First-principles data

GeMoSe₅ in P1, triclinic by r²SCAN+rVV10 => unit cell volume 752.9 Å³, number of atoms in the cell 28
Mo₂Al in Fm-3m, cubic by LDA => unit cell volume (12 atoms) 202.3 Å³, volume per atom 16.86 Å³
SrCa₂NAs in P4/mmm, tetragonal by mBEEF => unit cell volume 117.4 Å³, number of atoms in the cell 5, volume per atom 23.48 Å³
CaO in P63/mmc by optB88-vdW => unit cell volume (Z = 2) 55.46 Å³
NiCu2Al in F-43m by SevenNet-0 (machine-learned potential) => unit cell volume 191.8 Å³, number of atoms in the cell 16
spinel CuRh₂S₄ by RPBE => unit cell volume (Z = 8) 987.8 Å³
LaCu in R-3m, rhombohedral by PBEsol => unit cell volume (hexagonal axes, 12 atoms) 291.3 Å³, volume per atom 24.27 Å³
Cu₂MgCl₄ in Aem2, orthorhombic by PET-OMat-S+D3(BJ) (machine-learned potential) => unit cell volume 596.6 Å³, number of formula units Z 4
CaZn₃O₄ in Cm, monoclinic by PBE => unit cell volume 218.9 Å³, number of atoms in the cell 16, volume per atom 13.68 Å³
GaAl2C in P63/mmc by AM05 => unit cell volume 106.3 Å³, number of formula units Z 2
La₈Sb₃As₂S₃ in C2/m, monoclinic by WC => unit cell volume (32 atoms) 937.9 Å³
BeB₂O₄ in R-3, rhombohedral by HSE06 => unit cell volume (hexagonal axes) 888.3 Å³, number of formula units Z 18
Li2BaO2 in P-3m1 by MACE-MPA-0 (machine-learned potential) => unit cell volume 70.46 Å³, number of formula units Z 1
NiSnBi₂ in P3m1, trigonal by r²SCAN => unit cell volume (4 atoms) 123.7 Å³
Y2CN2O2 in P63/mmc by r²SCAN => unit cell volume (Z = 2) 194.9 Å³, volume per atom 13.92 Å³
AuScSe₂ in R-3m, rhombohedral by r²SCAN => unit cell volume (hexagonal axes, 12 atoms) 313.3 Å³
SNF in P-42₁c, tetragonal by rev-vdW-DF2 (remark: doubtful: two programs disagree under rev-vdW-DF2) => unit cell volume 346.9 Å³, number of atoms in the cell 24
InB₂N₃ in Amm2, orthorhombic by rev-vdW-DF2 => unit cell volume 258.9 Å³, number of atoms in the cell 24, volume per atom 10.79 Å³
orthorhombic NiSi in Pnma, orthorhombic by r²SCAN => unit cell volume (8 atoms) 95.20 Å³
chalcopyrite AgAlSe₂ by mBEEF => unit cell volume 397.5 Å³, number of formula units Z 4
CuPdZnGa in F-43m, cubic by MACE-MPA-0 (machine-learned potential) => unit cell volume 225.2 Å³, number of atoms in the cell 16
MoNi in Pmma, orthorhombic by PET-MAD-S 1.6 (machine-learned potential) => unit cell volume (Z = 2) 51.80 Å³
Li₃ScIn₂O₆ in C2/m, monoclinic by r²SCAN => unit cell volume (Z = 2) 255.6 Å³
Ca(ClO₂)₂ in Ccce, orthorhombic by r²SCAN => unit cell volume (Z = 4) 410.8 Å³, volume per atom 14.67 Å³